Simulation summary

BEEF-vdW run on Hf1 P2 Y1 (C2/m, monoclinic) finished: cell volume V = 160.1 Å³, number of formula units Z = 2
r2SCAN run on O12 V1 W4 (Immm, orthorhombic) finished: unit cell volume = 417.2 Å³, number of atoms in the cell = 34
N12 run on C2 Mg2 Nb1 Zr3 (P3m1, trigonal) finished: volume of the conventional unit cell = 141.1 Å³, number of formula units Z = 1
r2SCAN run on H1 Li4 (R3̄m, rhombohedral) finished: volume of the unit cell (hexagonal axes, 15 atoms) = 227.8 Å³
r2SCAN run on Ba2Zn15Al2 (R-3m) finished: conventional cell volume (hexagonal axes, 57 atoms) = 999.2 Å³
SevenNet-l3i5 (machine-learned potential) run on Al2 Ca1 O6 Zr1 (R32, rhombohedral) finished: volume of the unit cell (hexagonal axes) = 302.1 Å³, number of atoms in the cell = 30
r²SCAN+rVV10 run on Rb4SnSiTe6 (P1) finished: cell volume = 496.1 Å³, number of atoms in the cell = 12
Stillinger-Weber (force field) run on CdHgTe2 (P3m1) finished: unit cell volume = 135.4 Å³, number of atoms in the cell = 4
r2SCAN run on Al2 As5 B2 Ga1 (R3m, rhombohedral) finished: conventional cell volume (hexagonal axes) = 574.2 Å³, number of formula units Z = 3, volume per atom = 19.14 Å³
r2SCAN run on Ag4 Cu1 Se8 Sn3 (C2/m, monoclinic) finished: volume of the conventional unit cell (Z = 2) = 710.4 Å³, volume per atom = 22.20 Å³
MACE-MPA-0 (machine-learned potential) run on Ba3Bi2O7 (I4/mmm) finished: cell volume (24 atoms) = 441.6 Å³, volume per atom = 18.40 Å³
PET-MAD-S 1.6 (machine-learned potential) run on Hf2 Ru3 Zr1 (P4/mmm, tetragonal) finished: cell volume V = 102.9 Å³, number of atoms in the cell = 6
HSE06 run on Cu1 Hf1 W1 (P4/nmm, tetragonal) finished: volume of the unit cell (6 atoms) = 98.12 Å³, volume per atom = 16.35 Å³
r²SCAN0 run on Ba1 F6 Pb1 (R3̄m, rhombohedral) finished: cell volume V (hexagonal axes, 24 atoms) = 374.2 Å³, volume per atom = 15.59 Å³
r²SCAN+D4 run on N2 Pt1 Y2 (I4/mmm, tetragonal) finished: cell volume = 148.9 Å³, number of atoms in the cell = 10
r²SCAN+U+rVV10 run on Cr1 F5 Sc1 (P2₁/m, monoclinic) finished: cell volume V (Z = 2) = 204.8 Å³
PBEsol run on Se1 Ti1 (Pnma, orthorhombic) finished: unit cell volume = 134.8 Å³, number of formula units Z = 4
r2SCAN run on thiospinel ZnCr₂S₄ finished: conventional cell volume (56 atoms) = 1001 Å³, volume per atom = 17.88 Å³
r2SCAN run on Hf4ZnAlN2 (P-6m2) finished: volume of the unit cell (8 atoms) = 124.4 Å³, volume per atom = 15.56 Å³
WC run on H1 Li1 Se1 (Cc, monoclinic) finished: unit cell volume = 212.1 Å³, number of atoms in the cell = 12
PET-MAD-S 1.6 (machine-learned potential) run on Ag3Cu5 (Cmmm) finished: volume of the unit cell = 219.6 Å³, number of atoms in the cell = 16, volume per atom = 13.73 Å³
r2SCAN run on LaNiCuSi2 (I-4m2) finished: volume of the unit cell = 166.1 Å³, number of formula units Z = 2
PET-MAD-S 1.6 (machine-learned potential) run on F12 Pb1 Sn3 (P4/mmm, tetragonal) finished: volume of the conventional unit cell = 348.5 Å³, number of formula units Z = 1
HISS run on C1 Si4 (I4̄m2, tetragonal) finished: volume of the unit cell = 310.2 Å³, number of atoms in the cell = 20, volume per atom = 15.51 Å³